Computed values

r2SCAN run on RuRb3O4 (P-1) finished: volume of the conventional unit cell = 314.1 Å³, number of formula units Z = 2, volume per atom = 19.63 Å³
r2SCAN run on Li2Hf3N4 (R-3m) finished: volume of the conventional unit cell (hexagonal axes, 27 atoms) = 287.0 Å³
LDA run on TiRuPtAl (F-43m) finished: unit cell volume (16 atoms) = 221.8 Å³, volume per atom = 13.86 Å³
HSE06 run on Ga2CuPSe2 (I-4m2) finished: cell volume = 258.5 Å³, number of formula units Z = 2, volume per atom = 21.54 Å³
HSE06 run on InZnLu2 (P4/mmm) finished: cell volume V (Z = 1) = 93.15 Å³, volume per atom = 23.29 Å³
r2SCAN run on TiSi3O8 (P3m1) finished: cell volume = 222.8 Å³, number of atoms in the cell = 12
r2SCAN run on Cu2LiSe2 (P-3m1) finished: unit cell volume = 87.30 Å³, number of atoms in the cell = 5
HSE06 run on VSrP2O8 (C2/m) finished: volume of the unit cell (Z = 2) = 307.0 Å³
r2SCAN run on Ti6Si2C (P-62m) finished: unit-cell volume (9 atoms) = 127.2 Å³
revPBE run on NiSc (Pm-3m) finished: cell volume = 32.56 Å³, number of formula units Z = 1
r2SCAN run on Ir3MgB2 (I-4m2) finished: unit-cell volume (12 atoms) = 146.0 Å³
HSE06 run on Mg3WN4 (P2/c) finished: cell volume V = 161.4 Å³, number of formula units Z = 2
SevenNet-0 (machine-learned potential) run on Cs2AgFeCl6 (P4/mmm) finished: unit cell volume (10 atoms) = 279.8 Å³
MACE-MPA-0 (machine-learned potential) run on cesium tin chloride (I4/mcm) finished: unit cell volume (20 atoms) = 706.3 Å³
LDA run on HfAl2BaO6 (R32) finished: unit cell volume (hexagonal axes) = 312.1 Å³, number of formula units Z = 3, volume per atom = 10.40 Å³
r2SCAN run on Al4Cu2Ni3Cr (P4/mmm) finished: volume of the conventional unit cell = 122.7 Å³, number of formula units Z = 1
r2SCAN run on Ba2AuTaO6 (I4/mmm) finished: unit cell volume (20 atoms) = 296.8 Å³
r2SCAN+rVV10 run on OsRb2O2Br4 (I4/mmm) finished: volume of the unit cell = 506.5 Å³, number of atoms in the cell = 18
PET-MAD-S 1.6 (machine-learned potential) run on mercury selenide (R3m) finished: unit-cell volume (hexagonal axes, Z = 18) = 1074 Å³
SevenNet-0 (machine-learned potential) run on LaBi5Al2O12 (Cm) finished: cell volume V = 615.9 Å³, number of formula units Z = 2, volume per atom = 15.40 Å³
PET-MAD-S 1.6 (machine-learned potential) run on Ge5C3 (P-43m) finished: volume of the conventional unit cell = 114.8 Å³, number of atoms in the cell = 8
PET-MAD-S 1.6 (machine-learned potential) run on ZnCdO2 (R3m) finished: unit-cell volume (hexagonal axes) = 166.4 Å³, number of atoms in the cell = 12
r2SCAN+rVV10 run on Ga2NiCa (Cmcm) finished: cell volume V (Z = 4) = 282.9 Å³
r2SCAN+rVV10 run on In2AgAsS2 (Cm) finished: cell volume (12 atoms) = 307.1 Å³, volume per atom = 25.59 Å³